Computed values

We ran PET-OMAD-S (machine-learned potential) on RuIn3 (space group P42/mnm) and found that its cell volume per atom is 22.0 Å3/atom.
When orthorhombic AgCO₂N₃ (space group Pbcm) is calculated with r2SCAN meta-GGA, the cell volume per atom is 13.8 Å3/atom.
We ran r2SCAN meta-GGA on trigonal MgZnSeS (space group P3m1) and found that its cell volume per atom is 22.8 Å3/atom.
When rhombohedral Ti₃VMoN₅ (space group R3m) is calculated with HSEsol, the cell volume per atom is 9.0 Å3/atom.